First-principles data

In6MoO12 (R-3), neutral In vacancy, In-rich | DFT (r2SCAN) | unrelaxed defect formation energy 10.43 eV | ΔM_net 1 μ_B